First-principles data

We ran hybrid DFT (HSE06) on Mg2Sn2Se3Te (Cm) ((100) biaxial strain, ε∥ = -3%, ε⊥ = 0) and found that its theoretical smallest valence-to-conduction band gap at the same k-point is 1.026 eV.
We ran HSE06 + spin-orbit coupling on Bi2MgS4 (C2/m) and found that its intrinsic Seebeck coefficient along the direction of highest electrical conductivity at 900 K is -614 μV/K.
We ran DFT (PBEsol) on cubic Laves phase HfZn2 and found that its heat of formation is -0.24 eV/atom.
When NbRh4Al5(110) (P4/mmm) (4.2 Å thin film) is calculated with hybrid DFT (HSE06) (remark: doubtful: the k-mesh, or the interpolation on it, may be too coarse), the work function φ is 4.55 eV.
When CrNi2Pd9 (P4/mmm) is calculated with DFT (r2SCAN), the cell volume per atom is 14.2 Å³ per atom.
We ran r²SCAN+rVV10 on the Co2Al9(001)/LuRh2(111) interface and found that its interface separation energy is 4.48 J/m2, its shortest nearest-neighbour distance across the interface is 2.34 Å and its contact potential difference Φ(Co2Al9) − Φ(LuRh2) is -1.09 eV.
When Li2Hf6Os5Cu2Sb6 (C2) is calculated with DFT (r2SCAN), the heat of formation is -0.43 eV/atom.
We ran rev-vdW-DF2 on TeAsI (C2/m) and found that its heat of formation is -0.27 eV/atom.